cubic PbSbO₃ in Fm3̄m, no. 225 / DFT-PBE / conventional cell volume (40 atoms): 625.0 Å³